Calculated properties

- trigonal Hg₃AsSCl [#156]: r2SCAN+rVV10 conventional cell volume (6 atoms) 174.1 Å³
- orthorhombic Nb₅B₆ [#65]: r²SCAN conventional cell volume (22 atoms) 237.8 Å³, volume per atom 10.81 Å³
- monoclinic Fe₂Nb₂Sc₂Si₃Ge [#8]: r²SCAN conventional cell volume 307.8 Å³, number of formula units Z 2, volume per atom 15.39 Å³
- trigonal CrFeCuO₃ [#147]: r2SCAN+U conventional cell volume (Z = 10) 619.8 Å³, volume per atom 10.33 Å³
- trigonal TiRuHfN₃ [#156]: MACE-MPA-0 (machine-learned potential) conventional cell volume (6 atoms) 62.58 Å³
- tetragonal AlMn₅ [#123]: r²SCAN (remark: doubtful) conventional cell volume 78.74 Å³, number of formula units Z 1, volume per atom 13.12 Å³
- rhombohedral zinc hexafluorozirconate (ZnZrF₆) [#148]: r²SCAN conventional cell volume (hexagonal axes) 388.8 Å³, number of formula units Z 3
- orthorhombic BPH₅Br [#36]: PET-OMAD-S+D3(BJ) (machine-learned potential) conventional cell volume 406.0 Å³, number of formula units Z 4, volume per atom 12.69 Å³